Simulation summary

With r2SCAN, we obtain for Zr6CoSe2 (space group No. 189) a V/N of 19 A^3/atom. With r2SCAN, we obtain for InGa2BAs4 (space group P-4m2) a V/N of 22 A^3/atom. Calculations on Ti4NbCN4 (space group No. 160) with PBEsol yield a V/N of 10 A^3/atom. Calculations on In2Al3P4Sb (space group No. 160) with HSE06 yield a V/N of 24 A^3/atom.